Crystal & Space group & Method & Remark & Result \\
\hline
Ag3 Ni3 O8 Te1 & C2/m & DFT-r2SCAN & - & unit-cell volume (30 atoms) 387.3 Å³ \\
Cd3Hg4S4Se3 & R3m & Stillinger-Weber (force field) & - & unit-cell volume (hexagonal axes) 1101 Å³; number of atoms in the cell 42 \\
Hf1 Mg1 Zn2 & P3m1 & DFT-r2SCAN & - & unit-cell volume 1352 Å³; number of atoms in the cell 76 \\
Co1 N4 Sc2 V1 & P2₁/c & r2SCAN+rVV10 & - & unit-cell volume 310.7 Å³; number of formula units Z 4 \\
Ag8 S1 & F4̄3m & DFT-PBEsol & - & unit-cell volume (Z = 4) 697.3 Å³ \\
Se2 Ti1 & P6₃/mmc & GFN1-xTB (tight binding) & doubtful: it relaxed to a cell whose proportions differ from the given one's by over 8% & unit-cell volume (6 atoms) 116.3 Å³ \\
Y2InAlN4 & P3m1 & DFT-PBEsol & - & unit-cell volume 122.9 Å³; number of formula units Z 1; volume per atom 15.36 Å³ \\
ZrTi3O8 & P-4m2 & GFN1-xTB (tight binding) & - & unit-cell volume 131.5 Å³; number of formula units Z 1 \\
Co1 Fe2 Ta2 V1 & C2/m & PET-OMat-S (machine-learned potential) & - & unit-cell volume 159.4 Å³; number of atoms in the cell 12 \\
monoclinic KO₃Cl & P2₁/m & PBEsol+D3(BJ) & - & unit-cell volume 159.8 Å³; number of atoms in the cell 10; volume per atom 15.98 Å³ \\
HgZnSe2 & P-4m2 & DFT-PBEsol & - & unit-cell volume (4 atoms) 102.0 Å³ \\
B6 Co21 Re2 & Fm3̄m & DFT-r2SCAN & - & unit-cell volume 1118 Å³; number of formula units Z 4 \\
F6 Hf1 Sn1 & Fm3̄m & DFT-r2SCAN & - & unit-cell volume 682.6 Å³; number of atoms in the cell 32 \\
HfTi4C5 & I4/mmm & PET-MAD-S 1.6 (machine-learned potential) & - & unit-cell volume 214.5 Å³; number of formula units Z 2 \\
Be1 Co4 Si1 Ti2 & I4₁/amd & DFT-r2SCAN & - & unit-cell volume (32 atoms) 360.6 Å³ \\
Ag1 Ge1 Pd1 & P6̄2m & DFT-PBEsol & - & unit-cell volume 143.8 Å³; number of formula units Z 3 \\